DFT results

r2SCAN run on ordered Sc3.5In1.5N [I4/mmm] finished: volume of the unit cell (24 atoms) = 466.3 Å³
r2SCAN+rVV10 run on C6H2N3Cl3 [P21] finished: unit-cell volume (28 atoms) = 388.6 Å³
r2SCAN run on magnesium iridium oxide MgIr2O4 [Fd-3m] finished: cell volume = 650.2 Å³, number of atoms in the cell = 56
r2SCAN run on intermetallic HfTiNbPd [P4mm] finished: cell volume V (Z = 1) = 70.55 Å³, volume per atom = 17.64 Å³
PBE run on CO2 [P3221] finished: volume of the conventional unit cell = 66.09 Å³, number of atoms in the cell = 9, volume per atom = 7.343 Å³
r2SCAN run on La3CoSn [P-1] finished: cell volume V = 289.4 Å³, number of formula units Z = 2, volume per atom = 28.94 Å³
PBEsol run on stannite ZnCu2GeS4 [I-42m] finished: unit-cell volume = 291.3 Å³, number of atoms in the cell = 16
optPBE-vdW run on ScAu2BO4 [I-4] finished: unit cell volume (Z = 2) = 203.6 Å³
r2SCAN run on Ta2NbN3 [Amm2] finished: unit-cell volume (Z = 2) = 129.6 Å³
HSE06 run on titanium vanadium carbide Ti3V2C5 [C2/m] finished: unit cell volume (Z = 2) = 187.9 Å³
r2SCAN+D3(BJ) run on GaBr2I [C2/m] finished: unit cell volume (Z = 4) = 601.1 Å³
HSE06 run on CdSnSe2 [P4/mmm] finished: cell volume (Z = 1) = 99.84 Å³, volume per atom = 24.96 Å³
rVV10 run on half-Heusler NbRuSb [F-43m] finished: unit cell volume = 244.8 Å³, number of atoms in the cell = 12, volume per atom = 20.40 Å³
CHGNet 0.3.0 (machine-learned potential) run on barium magnesium manganese oxide Ba2MgMnO6 [Fm-3m] finished: volume of the unit cell (40 atoms) = 540.0 Å³, volume per atom = 13.50 Å³
r2SCAN+SOC run on Hf3TaPt4Si4 [Pm] finished: cell volume = 188.3 Å³, number of atoms in the cell = 12, volume per atom = 15.69 Å³
PET-OMat-S (machine-learned potential) run on intermetallic TaW [R-3m] finished: unit cell volume (hexagonal axes, Z = 12) = 409.9 Å³
PBEsol run on strontium zirconium nitride SrZrN2 [R-3m] finished: unit cell volume (hexagonal axes) = 170.8 Å³, number of formula units Z = 3
r2SCAN run on potassium ruthenium fluoride K4RuF6 [R-3c] finished: volume of the conventional unit cell (hexagonal axes) = 1092 Å³, number of formula units Z = 6
r2SCAN+rVV10 run on CsTaO2F2 [P4/mmm] finished: unit cell volume (6 atoms) = 100.1 Å³, volume per atom = 16.68 Å³
r2SCAN run on Al6NP2As3 [Cm] finished: volume of the unit cell = 469.4 Å³, number of atoms in the cell = 24, volume per atom = 19.56 Å³
r2SCAN+rVV10 run on AlCaSiH [P3m1] finished: unit cell volume (4 atoms) = 69.07 Å³
r2SCAN run on NaSn2As2 [R-3m] finished: cell volume V (hexagonal axes) = 388.8 Å³, number of formula units Z = 3
PBE+U run on Gd3Al5SnO14 [P321] finished: cell volume (Z = 1) = 282.9 Å³
PBEsol run on MgPb2S2Se [P-3m1] finished: cell volume V (Z = 1) = 142.7 Å³
r2SCANh run on Ruddlesden–Popper Sn2Sr3O7 [Cmc21] finished: cell volume (Z = 4) = 675.8 Å³, volume per atom = 14.08 Å³
PBEsol run on Ba2YTaO6 [Fm-3m] finished: cell volume V = 595.7 Å³, number of atoms in the cell = 40, volume per atom = 14.89 Å³
PBE run on dysprosium titanium germanide DyTiGe [P4/nmm] finished: unit cell volume = 126.4 Å³, number of formula units Z = 2
r2SCAN run on intermetallic Ti3MoGa [C2/m] finished: conventional cell volume (20 atoms) = 321.8 Å³
LDA run on Cs2SnI6 [Fm-3m] finished: conventional cell volume = 1456 Å³, number of atoms in the cell = 36
PBEsol run on intermetallic Ti4In [Immm] finished: unit cell volume (10 atoms) = 174.9 Å³, volume per atom = 17.49 Å³
r2SCAN+rVV10 run on TaNaRbNCl4 [Ama2] finished: cell volume (Z = 4) = 783.4 Å³, volume per atom = 24.48 Å³
PBE+U run on Mn2SeO6 [P42/mnm] finished: unit cell volume = 192.4 Å³, number of formula units Z = 2